First-principles data

Crystal & Space group & Functional & r2SCAN Reuss-averaged bulk modulus at 300 K [GPa] \\
\hline
hexagonal ErGaO3 & - & r2SCAN, Reuss's bound at 300 K & 173.8 \\
U2RhC2 & I4/mmm, No. 139 & r2SCAN, Reuss's bound at 300 K & 156.0 \\
Y4Ga2O9 & P2_1/c, No. 14 & r2SCAN, Reuss's bound at 300 K & 132.2 \\